crystal & symmetry & functional & remark & direct absorption onset at α = 1 μm⁻¹ [eV] & calculated absorption onset relative to the band gap [eV] & direct absorption onset at α = 10 μm⁻¹ [eV] & direct-transition absorption coefficient α(589 nm) [per μm] & ideal solar cell efficiency for a 0.5 μm thick absorber with direct absorption only [%] \\
\hline
Nd2 O9 W2 & #14 & r2SCAN shifted to the HSE06 gap & 4f levels left out & 4.80 & 0.00 & 4.83 & 0.00 & 0.0 \\
Ba1 Cl4 Cs2 & #55 & r2SCAN+rVV10 shifted to the HSE06 gap & - & 6.31 & 0.05 & 7.09 & 0.00 & 0.0 \\
RbTl2CrCl6 & P21/c & r2SCAN+U+rVV10 shifted to the HSE06 gap & - & 3.44 & 0.15 & 4.68 & 0.00 & 1.5 \\
Cr1 In1 O3 & #148 & r2SCAN+U shifted to the HSE06 gap & - & 4.15 & 0.66 & 4.46 & 0.00 & 0.0 \\